First-principles data

Compound, Symmetry, Method, Remark, Result
BaTiTa₂O₈, "P3̄m1, no. 164", PBEsol, -, cell volume V 200.7 Å³; number of formula units Z 1
Zr2TiPtS8, P2/m, r2SCAN+rVV10, -, cell volume V (12 atoms) 252.2 Å³
Ni₂Cu₃Ag₃Al₂, "Pm, no. 6", r2SCAN, -, cell volume V 137.6 Å³; number of formula units Z 1
SrMgS₂O₈, "R3̄, no. 148", PBEsol+D3(BJ), -, cell volume V (hexagonal axes) 406.6 Å³; number of formula units Z 3
Ti₃MoRu₂, "P4/mmm, no. 123", MS0, -, cell volume V (Z = 1) 89.08 Å³
Rb2Pb2Se3, R3, r2SCAN+rVV10, -, "cell volume V (hexagonal axes, Z = 6) 1431 Å³"
wurtzite ZnTe, P63mc, PBEsol, -, cell volume V 111.2 Å³; number of formula units Z 2
HfZrSnS₆, "R3, no. 146", vdW-DF3-opt1, -, "cell volume V (hexagonal axes, 27 atoms) 606.6 Å³; volume per atom 22.47 Å³"
ZnWO₄, "I4₁/a, no. 88", HSE06, -, cell volume V (24 atoms) 277.1 Å³
Pb₄HfSnSb₂O₁₃, "Cm, no. 8", PBEsol, -, cell volume V 599.4 Å³; number of formula units Z 2
In₅AlPSb₅, "P1, no. 1", MACE-MPA-0 (machine-learned potential), -, cell volume V (Z = 1) 398.9 Å³; volume per atom 33.25 Å³
Fr₂NbOF₅, "I4mm, no. 107", r2SCAN, -, cell volume V (18 atoms) 413.5 Å³
KEuSiS₄, "P2₁, no. 4", rev-vdW-DF2, -, cell volume V 347.6 Å³; number of formula units Z 2; volume per atom 24.83 Å³
WPI, "P6̄m2, no. 187", LDA, -, cell volume V (6 atoms) 117.6 Å³; volume per atom 19.60 Å³
TiSiO₄, "P2, no. 3", PBE, -, cell volume V 301.0 Å³; number of atoms in the cell 18
Y4Co3Ga, Pmm2, r2SCAN, doubtful, cell volume V 172.6 Å³; number of formula units Z 1; volume per atom 21.58 Å³
Rb2HfO3, P21/m, r2SCAN0, -, cell volume V (36 atoms) 847.4 Å³; volume per atom 23.54 Å³
KTaTeO6, P-31c, r2SCAN, -, cell volume V 286.0 Å³; number of formula units Z 2
Na₅Nb₂Se₈I₅, "P1, no. 1", r2SCAN+rVV10, -, cell volume V 604.2 Å³; number of atoms in the cell 20
In2SbBi, P-4m2, rev-vdW-DF2, -, cell volume V (4 atoms) 154.1 Å³
GaAl₃N₄, "R3m, no. 160", r2SCAN+D3(BJ), -, cell volume V (hexagonal axes) 253.6 Å³; number of formula units Z 3; volume per atom 10.57 Å³
CrCu₅, "Cm, no. 8", PBEsol, -, cell volume V 139.9 Å³; number of formula units Z 2
wolframite-type InVO4, P2/c, HSE06, -, cell volume V (Z = 2) 131.3 Å³; volume per atom 10.94 Å³
BaFeO₃, "Pm3̄m, no. 221", r2SCAN, -, cell volume V (Z = 1) 61.12 Å³
Ce₂CoIn₈, "P4/mmm, no. 123", PBE, -, cell volume V (11 atoms) 267.9 Å³
TiPt₂Se₃Te₃, "P3m1, no. 156", r2SCAN+rVV10, -, cell volume V (9 atoms) 214.2 Å³
Cd₄Hg₃S₆Se, "R3m, no. 160", Stillinger-Weber (force field), -, "cell volume V (hexagonal axes, 42 atoms) 1065 Å³; volume per atom 25.37 Å³"
Cs₄Au₂HCl, "P2/m, no. 10", r2SCAN, -, cell volume V (8 atoms) 346.5 Å³
Mn₂V₂O₇, "C2/m, no. 12", MACE-MPA-0 (machine-learned potential), -, cell volume V 297.2 Å³; number of formula units Z 2
CuAu-type CuGaTe₂, -, r2SCAN, -, cell volume V 109.3 Å³; number of formula units Z 1
LaYFe₂CGe₂, "Cm, no. 8", vdW-DF3-opt2, -, cell volume V (Z = 2) 236.8 Å³
Y₂CuHfO₆, "P2₁/c, no. 14", r2SCAN, -, cell volume V (40 atoms) 483.2 Å³; volume per atom 12.08 Å³